DFT results

Task: estimate the HSE result for alpha-Al4C4Si.
Answer: volume of the conventional unit cell (18 atoms) 200.7 Å³

Task: estimate the rigid-ion Morse (force field) result for CaZrO3 (space group Cm).
Answer: volume of the conventional unit cell 400.9 Å³ and number of atoms in the cell 30

Q: What does r2SCANh give for rutile-type O2Ru?
A: The volume of the conventional unit cell is 62.88 Å³ and the number of formula units Z is 2.

Task: estimate the PET-MAD-S 1.6+D3(BJ) (machine-learned potential) result for trigonal MoS2Se2W (space group P3m1, no. 156).
Answer: volume of the conventional unit cell 115.7 Å³ and number of atoms in the cell 6

Q: What does r2SCAN+rVV10 give for hexagonal Al2FeZr6 (space group P-62m, no. 189)?
A: The volume of the conventional unit cell is 181.0 Å³ and the number of formula units Z is 1.

Task: estimate the HSE result for orthorhombic As2Si2Te (space group Imm2, no. 44).
Answer: volume of the conventional unit cell (10 atoms) 251.1 Å³

Q: What does GGA-PBEsol give for orthorhombic NiPTi (space group Pnma, no. 62)?
A: The volume of the conventional unit cell is 145.2 Å³, the number of atoms in the cell is 12 and the volume per atom is 12.10 Å³.

Task: estimate the PET-OMat-S (machine-learned potential) result for cubic MoPt3 (space group Pm-3m, no. 221).
Answer: volume of the conventional unit cell (Z = 1) 62.37 Å³

Q: What does PET-MAD-S 1.6 (machine-learned potential) give for LiLuCl4 (space group I41/a)?
A: The volume of the conventional unit cell is 524.1 Å³, the number of atoms in the cell is 24 and the volume per atom is 21.84 Å³.

Task: estimate the PBE+U result for tetragonal F5FeNaRb2 (space group P4/mbm, no. 127).
Answer: volume of the conventional unit cell (18 atoms) 356.2 Å³

Q: What does r²SCAN give for rhombohedral F6Li2Si (space group R3, no. 146)?
A: The volume of the conventional unit cell (hexagonal axes, Z = 3) is 268.4 Å³ and the volume per atom is 9.940 Å³.

Q: What does GGA-PBE give for hexagonal Mg2Si (space group P-62m, no. 189)?
A: The volume of the conventional unit cell (9 atoms) is 177.4 Å³ and the volume per atom is 19.71 Å³.